Simulation summary

Q: What does rev-vdW-DF2 give for TaMn2S6 (C2/m) (spins alternating (010) planes)?
A: The net moment is 0.0 μB/atom.

Q: What does r2SCAN give for La3Cu2In3 (Cmcm)?
A: The net moment is 0.0 μB/atom.